Crystal; Symmetry; Case; Functional; Remark; Result
LaEuPd2As2; P-3m1; -; r2SCAN meta-GGA; -; "EFG V_zz (La) -0.88 ×10²¹ V/m²; (V_xx − V_yy)/V_zz at the La site 0.05; unsigned quadrupole coupling constant (QCC) of La 4.40 MHz; highest La NQR frequency 0.944 MHz; EFG V_zz (Eu) -2.36 ×10²¹ V/m²; (V_xx − V_yy)/V_zz at the Eu site 0.12"
Ac2MgGeO6; R32; (10-11) surface; r2SCAN meta-GGA; -; surface energy γ 1.21 J/m^2
Pd6ZnAs; P4/mmm; -; r2SCAN meta-GGA; -; "plasma energy ħω_p 3.90 eV; rms band velocity at the Fermi level 3.58 ×10⁵ m/s; ρ·λ 13.6 ×10⁻¹⁶ Ω m²; ω_p,min 3.84 eV; plasma frequency along the direction where it is highest 4.01 eV; ρλ along the most favorable axis 12.8 ×10⁻¹⁶ Ω m²"
β-V2O5 (001) surface; -; outermost layer half a layer of O, subsurface O, from the bulk band edges; r2SCAN+rVV10; -; surface ionization potential 9.05 eV
CrSrN3; P21/m; -; r2SCAN meta-GGA; -; "mean net atomic charge of Sr from Bader analysis 1.57 e; mean net atomic charge of Cr from Bader analysis 1.56 e; mean net atomic charge of N from Bader analysis -1.04 e"
NiLuGe2; Immm; -; r2SCAN meta-GGA; -; "first-neighbor distance r(Ni–Ge) 2.32 Å; first-neighbor distance r(Lu–Ge) 2.85 Å; first-neighbor distance r(Lu–Ni) 3.05 Å"
pyrochlore Sn2Sm2O7; -; -; r2SCAN meta-GGA; -; "electron DOS mass m_de 0.35 m0; effective density of states in the conduction band at room temperature 5.2e+18 cm^-3; energy difference between the first and second conduction bands 1.53 eV; hole mass 1.9 m0; m_h* (DOS) 4.4 m0; N_v at room temperature 2.3e+20 cm^-3"
Ba2NF; R-3m; p-type conduction; r2SCAN with spin–orbit coupling; The undoped crystal's own electrons and holes change the coefficient by 10 μV/K or more up to 10¹⁹ per cm³ at 900 K, and the second set's often at heavier doping and lower temperature too. Those values, of which some even have their sign reversed, hang on the gap, and on giving electrons and holes the same relaxation time. r2SCAN usually makes a gap too narrow. HSE06 gives these bands a gap of 1.89 eV; "S at carrier concentration 1e+18 cm⁻³ and T = 600 K 851 μV K⁻¹; S at carrier concentration 1e+19 cm⁻³ and T = 600 K 654 μV K⁻¹; S at carrier concentration 1e+20 cm⁻³ and T = 600 K 455 μV K⁻¹; S at carrier concentration 1e+21 cm⁻³ and T = 600 K 256 μV K⁻¹"
PbTl15Au31NiSb4P28; Pm; -; DFT-LDA; -; magnetic moment per atom 0.00 Bohr magnetons per atom
As5Te7I; Cm; -; HSE06 with spin–orbit coupling; -; "intrinsic thermopower along the most conductive direction at room temperature -546 μV K⁻¹; intrinsic thermopower along the most conductive direction at 600 K -358 μV K⁻¹; intrinsic thermopower along the most conductive direction at 900 K -267 μV K⁻¹; zero-doping Seebeck coefficient at room temperature in the second most conductive principal direction -454 μV K⁻¹; zero-doping Seebeck coefficient at 600 K in the second most conductive principal direction -172 μV K⁻¹; zero-doping Seebeck coefficient at 900 K in the second most conductive principal direction -107 μV K⁻¹"
AgRuW2; Cmmm; -; DFT (PBEsol); -; "lowest zone-center optical phonon frequency (negative if imaginary) 59.58 1/cm; λ 0.485; electronic mean free path at room temperature 6.785 nm"
InYTe2; R-3m; -; r2SCAN+rVV10; -; "phonon MFP at 50% of cumulative κ_L at room temperature from the Boltzmann transport equation with r2SCAN 12.4 nm; four-phonon contribution to the total scattering rate of heat-carrying phonons at room temperature (BTE, r2SCAN) 20.4 %"